We ran r²SCAN on hcp holmium and found that its net moment without 4f moments is 0.59 μB per formula unit, its magnetisation without 4f moments is 0.22 T and its spin polarisation at Fermi level percent without 4f moments is -1.

We ran r²SCAN on PrCo2Ge2 (space group I4/mmm) and found that its net moment without 4f moments is 0.00 μB per formula unit.

We ran r²SCAN+U on monoclinic Ho2NiB4O10 (space group P21/c) and found that its net moment without 4f moments is 2 μB per formula unit and its magnetisation without 4f moments is 0.15 T.

We ran r²SCAN on Na2Tm2US6 (space group C2/m) and found that its net moment without 4f moments is 0.00 μB per formula unit.

We ran r²SCAN on monoclinic Er5Si4 (space group P21/c) and found that its net moment without 4f moments is 0.32 μB per formula unit, its magnetisation without 4f moments is 0.019 T and its spin polarisation at Fermi level percent without 4f moments is 18.

We ran r²SCAN+rVV10 on rhombohedral K4Pr3NpS8 (space group R-3m) and found that its net moment without 4f moments is 4 μB per formula unit and its magnetisation without 4f moments is 0.11 T.